[r²SCAN] Al1 Pu3 S6 (Cmc2_1): unit cell volume = 969.6 Å³, number of formula units Z = 4
[r²SCAN] Co1 Ir2 W1 (P4/mmm): unit cell volume (4 atoms) = 54.50 Å³
[GGA-PBE] Ge1 Se1 Sn1 Te1 (Cm): cell volume = 454.3 Å³, number of formula units Z = 4
[AM05] GaSc3N4 (P-43m): unit cell volume (8 atoms) = 108.3 Å³
[r²SCAN] O1 Si3 Y1 (P-3m1): volume of the unit cell (10 atoms) = 183.5 Å³
[GGA-PBEsol] Sc2 Sn3 (Immm): cell volume V = 236.3 Å³, number of formula units Z = 2
[MACE-MPA-0 (machine-learned potential)] Zr3PtNiAgAl3 (P-62c): volume of the unit cell = 316.8 Å³, number of atoms in the cell = 18
[GGA-PBEsol] Ac3Ge (P63/mmc): volume of the conventional unit cell = 265.4 Å³, number of atoms in the cell = 8, volume per atom = 33.18 Å³
[GGA-PBEsol] Mg1 Zr3 (Pm-3m): cell volume = 85.95 Å³, number of formula units Z = 1
[revPBE] Co1 Fe1 Ni1 Pt1 (Pmmm): conventional cell volume (4 atoms) = 50.89 Å³, volume per atom = 12.72 Å³
[r2SCAN+U] MnTeO3 (P63mc): unit cell volume = 160.8 Å³, number of formula units Z = 2, volume per atom = 16.08 Å³
[N12] Ge1 Nb2 Ru3 Si2 Ta1 (Amm2): volume of the unit cell = 266.3 Å³, number of formula units Z = 2
[PET-OMat-S (machine-learned potential)] Al1 As6 Ga5 (Cm): volume of the conventional unit cell (Z = 2) = 570.4 Å³, volume per atom = 23.77 Å³
[r2SCAN+rVV10] Cd1 Cl1 Hg1 P1 (C2/m): volume of the unit cell (16 atoms) = 385.1 Å³, volume per atom = 24.07 Å³
[PET-OMAD-S (machine-learned potential)] C14 Mg2Lu (P63/mmc): unit-cell volume = 286.5 Å³, number of formula units Z = 4
[r²SCAN] B1 Na1 O2 (R-3c): cell volume V (hexagonal axes) = 1256 Å³, number of atoms in the cell = 72
[r²SCAN] Al1 Fe5 V2 (C222) (remark: doubtful): volume of the unit cell (Z = 2) = 197.8 Å³
[EAM (force field)] Au1 Pb2 Zr1 (P4/nmm) (remark: doubtful: it relaxed to a cell whose proportions differ from the given one's by over 8%): cell volume (Z = 2) = 212.8 Å³, volume per atom = 26.61 Å³
[r²SCAN] TlAlTiO4 (Imm2): unit cell volume (28 atoms) = 476.6 Å³
[HSE] Au1 Y2 Zn3 (P4mm): cell volume = 122.9 Å³, number of atoms in the cell = 6
[MS1] As1 Au2 Cs4 P1 (Amm2): conventional cell volume = 597.8 Å³, number of atoms in the cell = 16, volume per atom = 37.36 Å³
[rVV10] full-Heusler Pd2HfGa: unit cell volume (Z = 4) = 270.7 Å³
[SevenNet-l3i5 (machine-learned potential)] CuCoP (P-62m) (remark: doubtful: it relaxed to a cell whose proportions differ from the given one's by over 8%): unit cell volume (Z = 3) = 104.4 Å³, volume per atom = 11.60 Å³
[HSE] Al2 Ge1 N4 Zn1 (I-4): unit cell volume (16 atoms) = 173.3 Å³